Formula, Symmetry, Functional, Fermi-level DOS projected onto Y 4d orbitals (per eV per Y atom), Fermi-level DOS projected onto Ag 4d orbitals (per eV per Ag atom), Fermi-level DOS projected onto Al 3p orbitals (per eV per Al atom)
Ag4Al3Y2, Fmmm, r2SCAN, 0.62, 0.047, 0.27